Simulation summary

Q: What does DFT (LDA) give for SrCa3Ir2Ag2N2 in Cmmm (remark: doubtful: it includes the strain energy of another functional's geometry)?
A: The energy relative to the Fmmm ordering is -10.58 meV per atom.